| crystal | space group | functional | result |
|---|---|---|---|
| C26H29HgNO3 | P1 | r2SCAN+rVV10 | volume of the conventional unit cell (60 atoms) 534.6 Å³; volume per atom 8.910 Å³ |
| Li2CoCrO4 | R-3m | r2SCAN+U | conventional cell volume (hexagonal axes) 201.8 Å³; number of formula units Z 3; volume per atom 8.410 Å³ |
| TiMo$_2$SnS$_8$ | #12 | DFT (r2SCAN) | volume of the unit cell (24 atoms) 493.3 Å³ |
| LiBa$_2$Al(BF$_4$)$_2$F$_6$ | #146 | DFT (r2SCAN) | unit cell volume (hexagonal axes) 793.2 Å³; number of formula units Z 3 |
| CuHg2AlSe4 | Pmn21 | DFT (PBEsol) | cell volume V 397.0 Å³; number of atoms in the cell 16 |
| Y4Si3Ge | Cm | DFT (PBEsol) | conventional cell volume (16 atoms) 340.7 Å³; volume per atom 21.29 Å³ |
| YMgPt$_2$Sn | #156 | DFT (PBE) | unit cell volume 108.4 Å³; number of formula units Z 1 |
| SiGe | R-3m | PET-OMat-S (machine-learned potential) | unit-cell volume (hexagonal axes) 263.4 Å³; number of formula units Z 6 |
| CuAu-type InGaP$_2$ | - | DFT (PBE) | conventional cell volume 94.43 Å³; number of formula units Z 1; volume per atom 23.61 Å³ |
| RuCuAl | #107 | DFT (PBEsol) | cell volume V (6 atoms) 77.64 Å³; volume per atom 12.94 Å³ |
| CaAg$_2$Zn$_2$ | #139 | DFT (PBEsol) | unit cell volume 194.3 Å³; number of formula units Z 2 |
| NaPaO$_3$ | #161 | r2SCAN+rVV10 | unit cell volume (hexagonal axes, Z = 6) 436.8 Å³; volume per atom 14.56 Å³ |